Calculations on a neutral vacancy on the Al sublattice (VAl) (12-fold site) in Co-Al compound CoAl₃ in P3̄m1, no. 164 (36-atom cell) with r2SCAN yield a mean outward shift of the defect site's first shell of neighbours of -0.033 Å and a largest shift of a host atom of 0.039 Å.

With r2SCAN, we obtain for a neutral vacancy on the Y sublattice (VY) (14-fold site) in Y-Ag-Cu compound Y₅AgCu₂ in I4/mcm, no. 140 (32-atom cell) a mean outward shift of the defect site's first shell of neighbours of -0.067 Å and a largest shift of a host atom of 0.254 Å.

With r2SCAN, we obtain for a neutral vacancy on the La sublattice (VLa) (site 2 of 2) in sodium lanthanum tantalum oxide NaLa₂TaO₆ in R3, no. 146 (30-atom cell) a mean outward shift of the defect site's first shell of neighbours of 0.387 Å and a largest shift of a host atom of 0.777 Å.

With r2SCAN, we obtain for a neutral vacancy on the Y sublattice (VY) in Y-Au-Sn compound YAu₄Sn in P4/mmm, no. 123 (24-atom cell) a mean outward shift of the defect site's first shell of neighbours of -0.089 Å and a largest shift of a host atom of 0.142 Å.

Calculations on a neutral vacancy on the Cs sublattice (VCs) in cesium thallium titanium chloride Cs₂TlTiCl₆ in R3̄, no. 148 (30-atom cell) with r2SCAN yield a mean outward shift of the defect site's first shell of neighbours of 0.025 Å and a largest shift of a host atom of 0.216 Å.

With r2SCAN, we obtain for neutral Sb on the Al site (SbAl) (next to 1 As and 3 Sb) in GaAl₂AsSb₂ in Cm, no. 8 (36-atom cell) a mean outward shift of the defect site's first shell of neighbours of 0.262 Å and a largest shift of a host atom of 0.434 Å.

Calculations on neutral Hg on the Ba site (HgBa) in mercury barium copper oxide HgBa₂CuO₄ in P4/mmm, no. 123 (32-atom cell) with r2SCAN yield a mean outward shift of the defect site's first shell of neighbours of -0.002 Å and a largest shift of a host atom of 0.054 Å.